At the PBE+D3(BJ) level, TaNbWSe₄S₂ (Cm) shows a unit cell volume of 358.3 Å³, a number of atoms in the cell of 18 and a volume per atom of 19.90 Å³.